Computed values

Crystal  Space group  Functional  Result
L10 CoPt  -  r²SCAN  ε_2^inter(3 eV) 14; ε_2^inter(5 eV) 6.3
ε1-tricopper germanide  Pmmn  r²SCAN  ε_2^inter(3 eV) 15; ε_2^inter(5 eV) 7.6
Fe6CoPt  R-3m  r²SCAN  ε_2^inter(3 eV) 13; ε_2^inter(5 eV) 5.7
Zr5Ge3B  P63/mcm  r²SCAN  ε_2^inter(0.5 eV) 59; ε_2^inter(0.75 eV) 21; ε_2^inter(1 eV) 19; ε_2^inter(1.25 eV) 19; ε_2^inter(1.5 eV) 15; ε_2^inter(2 eV) 19
ScMgGa2  P4/mmm  r²SCAN  ε_2^inter(0.5 eV) 23; ε_2^inter(0.75 eV) 22; ε_2^inter(1 eV) 19; ε_2^inter(1.25 eV) 17; ε_2^inter(1.5 eV) 25; ε_2^inter(2 eV) 35
Y4Pd3Al  Pmm2  r²SCAN  ε_2^inter(3 eV) 7.9; ε_2^inter(5 eV) 5.9
Sr3Mg4Si4  Immm  r²SCAN  ε_2^inter(0.5 eV) 0.79; ε_2^inter(0.75 eV) 1.2; ε_2^inter(1 eV) 2.1; ε_2^inter(1.25 eV) 2.6; ε_2^inter(1.5 eV) 5.3; ε_2^inter(2 eV) 18
Y3Rh4Sn4  Immm  r²SCAN  ε_2^inter(0.5 eV) 59; ε_2^inter(0.75 eV) 43; ε_2^inter(1 eV) 41; ε_2^inter(1.25 eV) 25; ε_2^inter(1.5 eV) 18; ε_2^inter(2 eV) 14
Zr5CuIn4  P4/mmm  r²SCAN  ε_2^inter(3 eV) 15; ε_2^inter(5 eV) 12
Fr2TlAuCl6  Fm-3m  r2SCAN+rVV10  ε_2^inter(0.5 eV) 8.1; ε_2^inter(0.75 eV) 8.7; ε_2^inter(1 eV) 9.3; ε_2^inter(1.25 eV) 8.0; ε_2^inter(1.5 eV) 6.0; ε_2^inter(2 eV) 3.7
Zr5Co2Au2  Cmce  r²SCAN  ε_2^inter(3 eV) 18; ε_2^inter(5 eV) 7.6
PtAu2Zn  P4mm  r²SCAN  ε_2^inter(3 eV) 7.8; ε_2^inter(5 eV) 5.9
SnIrSe3  P2_1/m  r2SCAN+rVV10  ε_2^inter(3 eV) 14; ε_2^inter(5 eV) 10
MgCrAu6  P4/mmm  r²SCAN  ε_2^inter(3 eV) 8.9; ε_2^inter(5 eV) 5.0
Ca8Rh2Au3  Cmmm  r²SCAN  ε_2^inter(0.5 eV) 45; ε_2^inter(0.75 eV) 41; ε_2^inter(1 eV) 39; ε_2^inter(1.25 eV) 31; ε_2^inter(1.5 eV) 24; ε_2^inter(2 eV) 12
Li3ZnGa  P2_1/m  r²SCAN  ε_2^inter(3 eV) 12; ε_2^inter(5 eV) 4.4
Ni3AgZn4  R-3m  r²SCAN  ε_2^inter(0.5 eV) 41; ε_2^inter(0.75 eV) 12; ε_2^inter(1 eV) 11; ε_2^inter(1.25 eV) 13; ε_2^inter(1.5 eV) 13; ε_2^inter(2 eV) 9.3
Sc2ZnAs  Amm2  r²SCAN  ε_2^inter(0.5 eV) 58; ε_2^inter(0.75 eV) 28; ε_2^inter(1 eV) 15; ε_2^inter(1.25 eV) 11; ε_2^inter(1.5 eV) 11; ε_2^inter(2 eV) 8.7
LaIr2Al10  Cmcm  r²SCAN  ε_2^inter(0.5 eV) 58; ε_2^inter(0.75 eV) 46; ε_2^inter(1 eV) 40; ε_2^inter(1.25 eV) 36; ε_2^inter(1.5 eV) 34; ε_2^inter(2 eV) 33
Sc6ZnBi2  P-62m  r²SCAN  ε_2^inter(0.5 eV) 19; ε_2^inter(0.75 eV) 22; ε_2^inter(1 eV) 23; ε_2^inter(1.25 eV) 19; ε_2^inter(1.5 eV) 25; ε_2^inter(2 eV) 14
Ni12Cu2Si7  P-6  r²SCAN  ε_2^inter(0.5 eV) 39; ε_2^inter(0.75 eV) 34; ε_2^inter(1 eV) 26; ε_2^inter(1.25 eV) 24; ε_2^inter(1.5 eV) 23; ε_2^inter(2 eV) 17
Rh3As2  P2_1/m  r²SCAN  ε_2^inter(3 eV) 15; ε_2^inter(5 eV) 6.6
Mg2IrSi2  P4/mbm  r²SCAN  ε_2^inter(0.5 eV) 7.6; ε_2^inter(0.75 eV) 8.0; ε_2^inter(1 eV) 6.3; ε_2^inter(1.25 eV) 8.5; ε_2^inter(1.5 eV) 13; ε_2^inter(2 eV) 11
Hf4RuZn3  P4/mmm  r²SCAN  ε_2^inter(3 eV) 15; ε_2^inter(5 eV) 10
Y3Al2Ge4  P-1  r²SCAN  ε_2^inter(0.5 eV) 56; ε_2^inter(0.75 eV) 40; ε_2^inter(1 eV) 34; ε_2^inter(1.25 eV) 31; ε_2^inter(1.5 eV) 26; ε_2^inter(2 eV) 26
Zr6CuSe2  P-62m  r²SCAN  ε_2^inter(0.5 eV) 56; ε_2^inter(0.75 eV) 46; ε_2^inter(1 eV) 42; ε_2^inter(1.25 eV) 39; ε_2^inter(1.5 eV) 31; ε_2^inter(2 eV) 23
BaZn3As3  Pm-3n  r²SCAN  ε_2^inter(3 eV) 14; ε_2^inter(5 eV) 5.7
Ta2CuGa3  P6_3/mmc  r²SCAN  ε_2^inter(0.5 eV) 50; ε_2^inter(0.75 eV) 42; ε_2^inter(1 eV) 35; ε_2^inter(1.25 eV) 29; ε_2^inter(1.5 eV) 25; ε_2^inter(2 eV) 21
La3AuN  Ima2  r2SCAN+rVV10  ε_2^inter(3 eV) 6.0; ε_2^inter(5 eV) 6.9
Pt6AgSb  Fm-3m  r²SCAN  ε_2^inter(3 eV) 18; ε_2^inter(5 eV) 7.1
Ca2MgPt7P3  I-4m2  r²SCAN  ε_2^inter(3 eV) 12; ε_2^inter(5 eV) 6.8
Sc4BBi2  I4/mmm  r²SCAN  ε_2^inter(0.5 eV) 17; ε_2^inter(0.75 eV) 17; ε_2^inter(1 eV) 23; ε_2^inter(1.25 eV) 17; ε_2^inter(1.5 eV) 15; ε_2^inter(2 eV) 13